First-principles data

Q: What does r²SCAN give for tetragonal RhPd4In5 (#123)?
A: The colour CIELAB (L*) is 70, the colour CIELAB (a*) is 9, the colour CIELAB (b*) is 1 and the colour CIELAB (C*) is 9.

Task: estimate the r²SCAN result for cubic NiZn7 (#225).
Answer: colour CIELAB (L*) 85, colour CIELAB (a*) 5, colour CIELAB (b*) 2 and colour CIELAB (C*) 6

Q: What does r²SCAN give for tetragonal BaPd4As3 (#123)?
A: The colour CIELAB (L*) is 80, the colour CIELAB (a*) is 0.00, the colour CIELAB (b*) is 20 and the colour CIELAB (C*) is 20.

Q: What does r²SCAN give for monoclinic Sc8P3S4 (#12)?
A: The colour CIELAB (L*) is 61, the colour CIELAB (a*) is 5, the colour CIELAB (b*) is 3 and the colour CIELAB (C*) is 6.

Task: estimate the r²SCAN result for tetragonal V4MnGa (#123).
Answer: colour CIELAB (L*) 79, colour CIELAB (a*) 0.00, colour CIELAB (b*) 0.00 and colour CIELAB (C*) 0.00

Task: estimate the r²SCAN result for tetragonal Ti3Cu (#123).
Answer: colour CIELAB (L*) 79, colour CIELAB (a*) 8, colour CIELAB (b*) 2 and colour CIELAB (C*) 8

Task: estimate the r2SCAN+U result for orthorhombic AgMnO3 (#65).
Answer: colour CIELAB (L*) 64, colour CIELAB (a*) 0.00, colour CIELAB (b*) 1 and colour CIELAB (C*) 1

Q: What does r²SCAN give for tetragonal Y2MnAlC (#123)?
A: The colour CIELAB (L*) is 76, the colour CIELAB (a*) is -1, the colour CIELAB (b*) is -1 and the colour CIELAB (C*) is 1.